DFT results

Compound & Space group & Functional & Potassium 3p occupation number per atom & Occupied K 3p band centre relative to the VBM [eV] & Silicon 3p occupation number per atom & Occupied Si 3p band centre relative to the VBM [eV] & Oxygen 2p occupation number per atom & Occupied O 2p band centre relative to the VBM [eV] \\
\hline
monoclinic K6Si2O7 & P21/c, No. 14 & r2SCAN meta-GGA & 5.9 & -12.26 & 0.9 & -3.18 & 5.2 & -1.68 \\